Computed values

Compound & Space group & Functional & Remark & Result \\
\hline
hexagonal Dy1 O19 Ta7 & P-6c2 & DFT-r2SCAN & - & unit cell volume (Z = 2) 664.2 Å³ \\
tetragonal Co1 Pt2 Sc3 & P4/mmm & DFT-r2SCAN & doubtful & conventional cell volume 102.4 Å³; number of atoms in the cell 6 \\
tetragonal Mg1 Pt1 Rh1 Sc1 & P4/nmm & DFT-PBEsol & - & unit cell volume (8 atoms) 126.4 Å³ \\
cubic C4 Si1 W3 & P-43m & DFT-PBEsol & - & unit cell volume (8 atoms) 97.19 Å³; volume per atom 12.15 Å³ \\
trigonal S8 Sn1 Ti2 Zr1 & P3m1 & rev-vdW-DF2 & - & volume of the unit cell (Z = 1) 249.7 Å³; volume per atom 20.81 Å³ \\
rhombohedral C1 Ti1 V1 & R3m & DFT-r2SCAN & - & unit cell volume (hexagonal axes) 107.9 Å³; number of formula units Z 3 \\
tetragonal F4 Ga1 Tl1 & P4/mbm & HSEsol & - & cell volume V (Z = 2) 174.7 Å³ \\
Ru2Pt & P-3m1 & CHGNet 0.3.0 (machine-learned potential) & - & cell volume V (Z = 1) 43.78 Å³ \\